Calculated properties

## tetragonal uranium nitride bromide (UNBr) (P4/nmm), one bromine and one nitrogen atom with their lattice sites swapped, charge: 0
r²SCAN+rVV10 results
remark: ends as another defect, in which an exchanged atom lies far from the site that it was given
energy to exchange two nearby atoms: 6.44 eV

## cubic CrFeSb (F-43m)
DFT-r2SCAN results
states at the Fermi level: 0.63 per eV per atom

## Cs2CrVBr6 (C2/m)
r²SCAN+U+rVV10 shifted to the HSE06 gap results
refractive index at 589 nm (at 20° from a): 1.83
refractive index at 589 nm (at 13° from b): 1.85
refractive index at 589 nm (at 17° from c): 1.88

## BaCaAg2Te2F2 (P4mm), on the lattice of BaSrAg2Te2F2
DFT-r2SCAN results
calculated band gap: 1.70 eV

## CrFe3 (P63/mmc)
DFT-PBEsol results
formation energy: -0.01 eV per atom

## orthorhombic Mg2MnN3 (Cmc21)
DFT-r2SCAN results
field gradient Vzz (Mg): 0.90 ×10²¹ V/m²
field gradient's asymmetry (Mg): 0.31
quadrupole coupling size (Mg): 4.31 MHz
highest NQR line (Mg): 1.27 MHz
field gradient Vzz (Mn): 2.66 ×10²¹ V/m²
field gradient's asymmetry (Mn): 0.30

## orthorhombic MgMnGeO4 (Imma)
r²SCAN+U results
electrons per atom (filled shells, Mn 3d): 5.2
band centre from the valence band top (filled shells, Mn 3d): -2.88 eV
electrons per atom (filled shells, Ge 4s): 0.6
band centre from the valence band top (filled shells, Ge 4s): -9.58 eV
electrons per atom (filled shells, Ge 4p): 0.9
band centre from the valence band top (filled shells, Ge 4p): -6.76 eV

## rhombohedral Ca2Rh3Al (R-3m)
DFT-r2SCAN results
elastic constant (C11): 193 GPa
elastic constant (C12): 79.8 GPa
elastic constant (C13): 73.9 GPa
elastic constant (C33): 192 GPa
elastic constant (C44): 34.4 GPa
elastic constant (C14): 8.4 GPa

## wurtzite-stannite Cu2HgSiSe4
DFT-r2SCAN results
elastic constant (C11): 99.7 GPa
elastic constant (C12): 52.2 GPa
elastic constant (C13): 42.6 GPa
elastic constant (C22): 97.1 GPa
elastic constant (C23): 39.4 GPa
elastic constant (C33): 126 GPa

## amorphous Si30Ge19S37Te14
DFT-r2SCAN results
remark: a learned potential made the glass
static dielectric constant: 10.215

## corundum-type indium(III) oxide
PBE0 results
static dielectric constant: 12.0

## orthorhombic Ag5SbS4Br2 (Amm2)
DFT-r2SCAN results
energy above hull: 7 meV/atom
cohesive energy: 2.89 eV/atom
density: 5.45 g/cm³
formation energy with spin-orbit coupling: -0.269 eV/atom

## tetragonal Sr2MgPt4In3 (P-4m2)
DFT-r2SCAN results
plasma frequency: 4.56 eV
rms Fermi velocity: 6.52 ×10⁵ m/s
resistivity times mean free path: 15.9 ×10⁻¹⁶ Ω m²
lowest plasma frequency: 3.85 eV
highest plasma frequency: 4.88 eV
resistivity times mean free path along best axis: 13.5 ×10⁻¹⁶ Ω m²

## SrCa2Zn3 (P4/mmm), (110) surface, 7.8 Å film
BLYP results
density of states within about 0.2 eV of the Fermi level: 0.666 states/eV per atom

## Ba4Zr3TiO12 (I4mm), Ba 3d core level, reference: barium, in space group 229
DFT-r2SCAN results
binding energy from the valence band top: 777.94 eV
binding energy shift: -2.56 eV
initial state part of the shift: -4.35 eV
screening part of the shift: 1.79 eV

## (101)-oriented triclinic C12H12F4O8Zn surface (P-1), top layer H (out of HF), then H, half a layer of H2C2O2, F (out of HF) and H2CF, from the bulk band edges
DFT-HSE06 results
surface ionization energy: 6.44 eV

## tetragonal Ti5ZnCd2 (I4/mmm)
DFT-PBEsol results
density of states within about 0.2 eV of the Fermi level: 1.027 states/eV per atom

## K2MoO4 (C2/m)
DFT-r2SCAN results
shear modulus: 11 GPa
Young's modulus: 29 GPa

## orthorhombic AgAu4Ge (Amm2)
DFT-r2SCAN results
permittivity at 633 nm (ε1): -18
permittivity at 633 nm (ε2): 16

## rhombohedral CsBe2NpCl8 (R-3)
r²SCAN+rVV10 results
calculated band gap: 1.94 eV

## orthorhombic KNa2BO3 (Pmmn), F_O, at (0.25, 0.75, 0.96) on the 2b Wyckoff position
r²SCAN with HSE06 band edges results
zero phonon line (hole capture at charge 0): 3.95 eV
relaxation energy (hole capture at charge 0): 2.92 eV
mean phonon energy (hole capture at charge 0): 73 meV
lower bound on the Huang Rhys factor (hole capture at charge 0): 39.7
classical barrier to nonradiative capture (hole capture at charge 0): 0.09 eV

## orthorhombic CuHg2InS4 (Pmn21), free carriers (electrons)
HSE06 + SOC results
Seebeck coefficient at 600 K (doping 1e+18 per cm³): -292 μV/K
Seebeck coefficient at 600 K (doping 1e+19 per cm³): -125 μV/K

## NbSe2Br2 (C2/m)
r²SCAN+rVV10 results
remark: without LO-TO splitting
highest zone-center phonon: 347 cm⁻¹

## trigonal TaNb3Ga2B2 (P3m1)
DFT-r2SCAN results
formation energy: -0.54 eV per atom

## (100)-oriented orthorhombic yttrium indium oxide surface, film 5.8 angstroms in thickness
vdW-DF-cx results
remark: doubtful: it includes the strain energy of another functional's geometry
surface energy: 1.46 J/m²

## rhombohedral Ta2Ti3C5 (R-3m), neutral v_C (next to 6 Ti), supercell of 40 atoms
DFT-HSE06 results
density of states within about 0.4 eV of the Fermi level: 0.216 states/eV per atom

## Ba3SiO (Pnma), electrons
r²SCAN + SOC results
remark: The undoped crystal's own electrons and holes change the coefficient by 10 μV/K or more up to 10¹⁹ per cm³ at 600 K and up to 10¹⁹ at 900 K, and the second set's often at heavier doping and lower temperature too. Those values hang on the gap, and on giving electrons and holes the same relaxation time. r2SCAN usually makes a gap too narrow. HSE06 gives these bands a gap of 0.60 eV
Seebeck coefficient at 600 K (doping 1e+18 per cm³): -190 μV/K
Seebeck coefficient at 600 K (doping 1e+19 per cm³): -320 μV/K
Seebeck coefficient at 600 K (doping 1e+20 per cm³): -171 μV/K
Seebeck coefficient at 600 K (doping 1e+21 per cm³): -72 μV/K

## orthorhombic CsCoRhF6 (Imma)
r²SCAN+U results
field gradient Vzz (Cs): 0.94 ×10²¹ V/m²
field gradient's asymmetry (Cs): 0.32
quadrupole coupling size (Cs): 0.078 MHz
highest NQR line (Cs): 0.017 MHz
field gradient Vzz (Co): 9.67 ×10²¹ V/m²
field gradient's asymmetry (Co): 0.20

## PdPtBr6 (P-31m)
r²SCAN+rVV10 shifted to the HSE06 gap results
refractive index at 589 nm (across c): 2.19
refractive index at 589 nm (along c): 3.10

## indium beta-alumina (InAl11O17)
DFT-HSE06 results
calculated band gap: 4.74 eV

## monoclinic CsRbGeTeS2 (C2/m)
r²SCAN+rVV10 results
field gradient Vzz (Te): 64.3 ×10²¹ V/m²
field gradient's asymmetry (Te): 0.06

## tetragonal Hf4Fe3Co (P4/mmm)
TASK results
magnetic moment: 0.44 μB per atom